novgorodovaite (Ca2(C2O4)Cl2·2H2O), electron carriers by HSE06 + SOC => maximum PF/τ at room temperature 9.5 ×10¹⁰ W/(m K² s), maximum PF/τ at 600 K 14 ×10¹⁰ W/(m K² s), maximum PF/τ at 900 K 13 ×10¹⁰ W/(m K² s)
α-CO in P213, no. 198 by PBEsol+D3 => volume per atom 19.7 Å3/atom
AlVO4 in C2/m, interstitial V by r²SCAN with HSE06 band edges (remark: further charges may be stable) => emission linewidth at room temperature for hole capture by the +2 charge state 0.52 eV
HfAu2Al in P63/mmc, no. 194, (10-10)-oriented surface, 3.8 Å thick by HISS (remark: doubtful: it includes the strain energy of another functional's geometry) => specific surface energy 1.93 J/m²
MgCo3P2 in C2/m, no. 12 by DFT-r2SCAN => mean interband ε″ (800–2500 nm) 35
La3CuZn2 in P4/mmm, no. 123 by DFT-r2SCAN => Cu-site Vzz -0.47 ×10²¹ V/m², (Vxx − Vyy)/Vzz at the Cu site 0.00, magnitude of the Cu quadrupole coupling constant 2.53 MHz, highest pure quadrupole resonance frequency of copper 1.26 MHz, Zn-site Vzz 0.33 ×10²¹ V/m², (Vxx − Vyy)/Vzz at the Zn site 0.00
NaHf2VF11 in C2/m, no. 12 by r²SCAN+U => energy above the hull (EAH) 0.0 meV per atom, mass density 4.94 g/cm³, spin-orbit-corrected formation energy per atom -3.761 eV atom⁻¹
Ge2TeSe in R3m, no. 160, 600 K by r²SCAN+rVV10 => median group velocity vg of the heat carriers in the direction of maximum thermal conductivity 1.3 km s⁻¹, median phonon lifetime (heat-carrying modes, κ_max direction) 4.0 ps